Computed values

Hf2Mn3Fe in R-3m, No. 166 (+0.75% (10-10) biaxial strain) was studied in PBEsol+DMFT, where its electronic specific heat coefficient equals 50.172 mJ/(mol K²). Within PBEsol+DMFT, CoPdNi4 in P3m1, No. 156 (+2.4% [11-20] uniaxial strain) is found to have an electronic specific heat coefficient of 120.72 mJ/(mol K²). TaCo6Ti5 in Cmmm, No. 65 was studied in PBEsol+DMFT, where its electronic specific heat coefficient equals 74.09 mJ/(mol K²). Within PBEsol+DMFT, Fe6PtNi2 in C2/m is found to have an electronic specific heat coefficient of 165.06 mJ/(mol K²). Within PBEsol+DMFT, HfNi4S4 in I-42m (-0.5% biaxial strain in the (110) plane) is found to have an electronic specific heat coefficient of 55.845 mJ/(mol K²). Within PBEsol+DMFT, gamma-iron disilicide (FeSi2) is found to have an electronic specific heat coefficient of 9.453 mJ/(mol K²). Ta4Ni in I4/m, No. 87 was studied in PBEsol+DMFT, where its electronic specific heat coefficient equals 14.640 mJ/(mol K²). Within PBEsol+DMFT, A15 vanadium-gallium (V3Ga) is found to have an electronic specific heat coefficient of 32.128 mJ/(mol K²). Measurements on it find a Sommerfeld coefficient of 96.8 mJ/(mol K²). The (110) surface of NbRhCoGa in F-43m (4.3 Å film) was studied in PBEsol+DMFT, where its electronic specific heat coefficient equals 12.432 mJ/(mol K²). Ti3Ga4 in Immm, No. 71 was studied in PBEsol+DMFT, where its electronic specific heat coefficient equals 9.114 mJ/(mol K²). L12 VPd3 was studied in PBEsol+DMFT (remark: not the ground state), where its electronic specific heat coefficient equals 72.48 mJ/(mol K²). Within PBEsol+DMFT, ordered Hf0.5Ti0.5Ag in P4mm, No. 99 is found to have an electronic specific heat coefficient of 3.052 mJ/(mol K²). ZrCo3Al2 in P4/mmm, No. 123 was studied in PBEsol+DMFT, where its electronic specific heat coefficient equals 11.334 mJ/(mol K²). Within PBEsol+DMFT, Ta2CrMn2V in C2/m, No. 12 is found to have an electronic specific heat coefficient of 31.824 mJ/(mol K²). ReCr5 in P2/m was studied in PBEsol+DMFT, where its electronic specific heat coefficient equals 17.112 mJ/(mol K²). Within PBEsol+DMFT, Co2Sn3 in P-3m1, No. 164 (in the Co2In3 lattice) is found to have an electronic specific heat coefficient of 7.835 mJ/(mol K²). 2H-niobium(IV) selenide (NbSe2) was studied in PBEsol+DMFT, where its electronic specific heat coefficient equals 8.442 mJ/(mol K²). When it is measured, the Sommerfeld coefficient is 20.49 mJ/(mol K²). BaTiP2 in R-3m was studied in PBEsol+DMFT, where its electronic specific heat coefficient equals 2.104 mJ/(mol K²). L12 VPt3 (pressure: 1.5 GPa) was studied in PBEsol+DMFT, where its electronic specific heat coefficient equals 39.384 mJ/(mol K²). Within PBEsol+DMFT, NiCuN in P4/nmm, No. 129 (pressure: 12 GPa) is found to have an electronic specific heat coefficient of 4.203 mJ/(mol K²). Within PBEsol+DMFT, TiCd2 in P6/mmm, No. 191 is found to have an electronic specific heat coefficient of 14.568 mJ/(mol K²). MoCu2 in I4/mmm, No. 139 was studied in PBEsol+DMFT, where its electronic specific heat coefficient equals 4.614 mJ/(mol K²). Within PBEsol+DMFT, CoNi in P-3m1 is found to have an electronic specific heat coefficient of 29.14 mJ/(mol K²). TaTiP in Pnma, No. 62 was studied in PBEsol+DMFT, where its electronic specific heat coefficient equals 3.594 mJ/(mol K²). InCoS2 in P6_3/mmc, No. 194 was studied in PBEsol+DMFT, where its electronic specific heat coefficient equals 4.212 mJ/(mol K²). Within PBEsol+DMFT, TiS in P-6m2 is found to have an electronic specific heat coefficient of 0.836 mJ/(mol K²). RuCo4Ni3 in Pmmm was studied in PBEsol+DMFT, where its electronic specific heat coefficient equals 94.16 mJ/(mol K²). Within PBEsol+DMFT, Cu2NiI4 in I-42m, No. 121 is found to have an electronic specific heat coefficient of 29.757 mJ/(mol K²). Zr2Ti2Fe2As3 in Amm2, No. 38 was studied in PBEsol+DMFT, where its electronic specific heat coefficient equals 29.124 mJ/(mol K²). Ir12Co2Ni in I4/m, No. 87 (+0.8% (001) biaxial strain) was studied in PBEsol+DMFT, where its electronic specific heat coefficient equals 61.32 mJ/(mol K²). Within PBEsol+DMFT, Ti3RhCo2 in P4/mmm is found to have an electronic specific heat coefficient of 25.392 mJ/(mol K²). Within PBEsol+DMFT, ordered RhAl0.5Ga0.5 in P2_1, No. 4 (remark: doubtful: the average over energy may be far from the value at the Fermi level itself, and can even change the other way) is found to have an electronic specific heat coefficient of 0.712 mJ/(mol K²).